Calculated properties

At the r2SCAN+rVV10 level, Tl2PbSnSe4 [C2] shows a magnetic moment of 0.00 μB/formula unit.
According to r2SCAN0, Mn7SiO12 [I41/acd] has a magnetic moment per formula unit of 29.0 μB.
According to r2SCAN+D4, WSiTe [P4/nmm] has a magnetic moment of 0.00 μB per formula unit.
According to DFT-r2SCAN, Ni6ZnSn [P-6m2] (remark: the magnetic order is undecided) has a magnetic moment of 0.00 μB per formula unit.
According to RPBE, MnNi [P4/mmm] (remark: in its own antiferromagnetic order) has a total spin moment of 0.00 μB/formula unit.
At the DFT-r2SCAN level, Hf3Zr3Mo4N6S8Br6 [P3] shows a magnetic moment of 0.00 μB/formula unit.
At the DFT-r2SCAN level, HfTa2Ir2CuInSn2 [Imm2] shows a total spin moment per formula unit of 0.00 μB.
According to r2SCAN+rVV10, Cs2(N3)Br [I4/mmm] has a net magnetic moment of 0.00 μB per formula unit.
According to DFT-r2SCAN, LaSnSbO6 [P312] has a net moment of 0.00 μB per formula unit.
At the DFT-r2SCAN level, Sc5CAs2 [Pbam] shows a total spin moment per formula unit of 0.00 μB.
At the DFT-r2SCAN level, CaBiO(CO3)F [Pca21] shows a total spin moment of 0.00 μB per formula unit.
At the DFT-HSE06 level, pyrochlore Mn2Sc2O7 shows a magnetic moment of 6.00 μB per formula unit.
According to DFT-PBEsol, FeCoPd2 [Fm-3m] (remark: another spin order may be lower) has a magnetic moment of 5.57 μB/formula unit.
According to r2SCAN+rVV10, (NH4)2Cu2P6O18·8H2O [P-1] has a magnetic moment of 1.00 μB/formula unit.
At the OFR2 level, D022 VPt3 [I4/mmm] shows a total magnetic moment of 0.89 μB/formula unit.
According to vdW-DF-cx, Nb2Sb2S4F [R-3m] has a magnetic moment of 0.00 μB/formula unit.
According to DFT-r2SCAN, K2Au [I4/mcm] has a magnetic moment of 0.00 μB/formula unit.
At the DFT (LDA) level, CoPtH6 [R-3] (remark: another spin order may be lower) shows a total magnetic moment per formula unit of 0.75 μB.
According to DFT-r2SCAN, Cu3ScIr2O6 [P63/mcm] has a net magnetic moment of 0.00 μB/formula unit.
At the DFT-HSE06 level, BeGaON [Pca21] shows a total magnetic moment of 0.00 μB/formula unit.
At the r2SCAN+U level, Ag3Ni2O4 [P63/mmc] shows a net moment of 0.00 μB per formula unit.
At the DFT-r2SCAN level, ThCr2Si2-type KNi2Se2 shows a total spin moment of 2.39 μB/formula unit.
According to r2SCAN+rVV10, NiSe2 [P-3m1] has a magnetic moment of 0.00 μB per formula unit.
According to DFT-r2SCAN, Mg2FeIrAs2 [P-1] has a magnetic moment of 0.00 μB per formula unit.
According to DFT-PBE, Ba3(BO3)As [P63/mmc] has a total magnetic moment per formula unit of 0.00 μB.
At the DFT-PBE level, Hf2CS MAX phase shows a total spin moment of 0.00 μB/formula unit.
According to DFT-r2SCAN, Ti5CrFe4 [P4/mmm] has a net moment of 1.45 μB per formula unit.
At the PBE+U level, SbNiO2F2 [C2/c] shows a magnetic moment per formula unit of 0.00 μB.
At the DFT-r2SCAN level, Sr5GeP2 [C2] shows a net magnetic moment of 0.00 μB/formula unit.
According to DFT-r2SCAN, RbSnCl3 [R3m] has a net magnetic moment of 0.00 μB/formula unit.
At the DFT-r2SCAN level, EuCd2As2 [P-3m1] shows a total magnetic moment per formula unit of 6.99 μB.
According to DFT-r2SCAN, Pd2ZrGa [Fm-3m] has a magnetic moment of 0.00 μB per formula unit.